Simulation summary

1. In3GaTe4 [P3m1]: PET-OMat-S+D3(BJ) (machine-learned potential) cell volume V 270.5 Å³, number of formula units Z 1
2. Sr2Sb2O2S3 [C2/m]: r2SCAN cell volume 396.2 Å³, number of atoms in the cell 18, volume per atom 22.01 Å³
3. Zr3C [P6322]: PBEsol conventional cell volume (Z = 2) 147.9 Å³, volume per atom 18.49 Å³
4. SnTiO4 [Pnc2]: rigid-ion Morse (force field) cell volume 133.7 Å³, number of atoms in the cell 12, volume per atom 11.14 Å³
5. trippkeite CuAs2O4: rev-vdW-DF2 volume of the unit cell 423.4 Å³, number of formula units Z 4, volume per atom 15.12 Å³
6. Rh2NiF8 [P21/c]: PBE+U cell volume V (22 atoms) 275.9 Å³, volume per atom 12.54 Å³
7. cubic CdTe: CHGNet 0.3.0+D3(BJ) (machine-learned potential) volume of the unit cell 277.3 Å³, number of formula units Z 4
8. NiGaSn [F-43m]: N12 volume of the unit cell 203.8 Å³, number of formula units Z 4
9. GaInO3 [R3c]: PBEsol cell volume (hexagonal axes) 331.1 Å³, number of formula units Z 6, volume per atom 11.04 Å³
10. CrYN2 [R-3m]: r2SCAN+rVV10 unit cell volume (hexagonal axes) 136.4 Å³, number of atoms in the cell 12, volume per atom 11.37 Å³
11. Zn [Fmmm]: PBEsol volume of the conventional unit cell 58.36 Å³, number of atoms in the cell 4
12. Bi2TeSe2 [Cm]: r2SCAN+D3(BJ) cell volume V 627.4 Å³, number of formula units Z 4, volume per atom 31.37 Å³